Computed values

According to DFT (PBE), ordered Ge0.5Si0.5O2 (P21) has a unit cell volume (12 atoms) of 191.0 Å³ and a volume per atom of 15.92 Å³.
According to DFT (PBEsol), Tl2CO3 (C2/m) has a unit cell volume of 405.8 Å³, a number of formula units Z of 4 and a volume per atom of 16.91 Å³.
At the N12 level, Li2O (P42/mnm) shows a unit cell volume (Z = 2) of 55.77 Å³.
At the DFT (r2SCAN) level, VNiGa (I4mm) shows a unit cell volume (6 atoms) of 74.37 Å³.
At the optB88-vdW level, PbSiGe2 (P-4m2) shows a unit cell volume (4 atoms) of 111.0 Å³.
According to DFT (PBEsol), CdGa2O4 (R3m) has a unit cell volume (hexagonal axes, 168 atoms) of 1924 Å³.
At the r²SCAN+rVV10 level, KIrF6 (R-3m) shows a unit cell volume (hexagonal axes) of 345.2 Å³ and a number of formula units Z of 3.
At the vdW-DF2 level, tetragonal CsO2 (I4/mmm) shows a unit cell volume of 149.2 Å³, a number of atoms in the cell of 6 and a volume per atom of 24.86 Å³.
According to DFT (PBEsol), NbRuIrCo (Pmmm) has a unit cell volume of 54.16 Å³ and a number of formula units Z of 1.
At the r²SCAN+rVV10 level, SnAs2Se4 (R-3m) shows a unit cell volume (hexagonal axes) of 503.2 Å³ and a number of formula units Z of 3.
According to DFT (PBEsol), ScY2AlN4 (Cmmm) has a unit cell volume of 198.5 Å³ and a number of formula units Z of 2.
According to r²SCAN+rVV10, ThOs2P2 (I4/mmm) has a unit cell volume of 171.9 Å³, a number of formula units Z of 2 and a volume per atom of 17.19 Å³.